Simulation summary

compound, symmetry, theory, remark, result
half-Heusler YPdBi, "F-43m, cubic", r2SCAN, "may be too low, without LO-TO splitting", frequency of the highest phonon mode 174 cm-1
YSn2, "Cmcm, orthorhombic", r2SCAN, -, frequency of the highest phonon mode 184 cm-1; average phonon wavenumber 111 cm-1; Debye temperature from the mean lattice vibrational frequency 213 K; maximum phonon gap width Δω_max 0 cm-1; zero-point energy (ZPE) 20.7 meV per atom; specific heat at constant volume at 298 K 0.223 J g⁻¹ K⁻¹
LiTl2CuSe4, "I-4, tetragonal", r²SCAN+rVV10, "may be too low, without LO-TO splitting", frequency of the highest phonon mode 377 cm-1
MgIn2S4, "I-42m, tetragonal", r²SCAN+rVV10, -, frequency of the highest phonon mode 382 cm-1; highest Γ-point LO phonon wavenumber 382 cm-1; average phonon wavenumber 213 cm-1; Debye temperature from the mean lattice vibrational frequency 409 K; maximum phonon gap width Δω_max 25 cm-1; zero-point energy (ZPE) 39.6 meV per atom
AsSeS, "P2_1, monoclinic", r²SCAN+rVV10, -, frequency of the highest phonon mode 370 cm-1; highest Γ-point LO phonon wavenumber 370 cm-1; average phonon wavenumber 172 cm-1; Debye temperature from the mean lattice vibrational frequency 330 K; maximum phonon gap width Δω_max 26 cm-1; zero-point energy (ZPE) 31.9 meV per atom
Bi3InS6, Cmc21, r²SCAN+rVV10, -, frequency of the highest phonon mode 348 cm-1; highest Γ-point LO phonon wavenumber 348 cm-1; average phonon wavenumber 157 cm-1; Debye temperature from the mean lattice vibrational frequency 302 K; maximum phonon gap width Δω_max 12 cm-1; zero-point energy (ZPE) 29.3 meV per atom
wurtzite-stannite Cu2ZnSiSe4, -, r2SCAN, -, frequency of the highest phonon mode 429 cm-1; highest Γ-point LO phonon wavenumber 426 cm-1; average phonon wavenumber 173 cm-1; Debye temperature from the mean lattice vibrational frequency 332 K; maximum phonon gap width Δω_max 150 cm-1; zero-point energy (ZPE) 32.2 meV per atom
Ag2GeTeO6, "P-31c, trigonal", r2SCAN, -, frequency of the highest phonon mode 694 cm-1; average phonon wavenumber 346 cm-1; Debye temperature from the mean lattice vibrational frequency 663 K; maximum phonon gap width Δω_max 57 cm-1; zero-point energy (ZPE) 64.3 meV per atom; specific heat at constant volume at 298 K 0.373 J g⁻¹ K⁻¹
Hf2TeS6, "C2/m, monoclinic", r²SCAN+rVV10, -, frequency of the highest phonon mode 332 cm-1; highest Γ-point LO phonon wavenumber 329 cm-1; average phonon wavenumber 198 cm-1; Debye temperature from the mean lattice vibrational frequency 380 K; maximum phonon gap width Δω_max 0 cm-1; zero-point energy (ZPE) 36.8 meV per atom
ZrSeS2, "P2_1/m, monoclinic", r²SCAN+rVV10, -, frequency of the highest phonon mode 535 cm-1; average phonon wavenumber 212 cm-1; Debye temperature from the mean lattice vibrational frequency 406 K; maximum phonon gap width Δω_max 220 cm-1; zero-point energy (ZPE) 39.4 meV per atom; specific heat at constant volume at 298 K 0.384 J g⁻¹ K⁻¹
CuPt2F12, "P-1, triclinic", r²SCAN+rVV10, "may be too low, without LO-TO splitting", frequency of the highest phonon mode 679 cm-1
BaLu2O4, "Fd-3m, cubic", r2SCAN, -, frequency of the highest phonon mode 593 cm-1; average phonon wavenumber 273 cm-1; Debye temperature from the mean lattice vibrational frequency 523 K; maximum phonon gap width Δω_max 42 cm-1; zero-point energy (ZPE) 50.7 meV per atom; specific heat at constant volume at 298 K 0.267 J g⁻¹ K⁻¹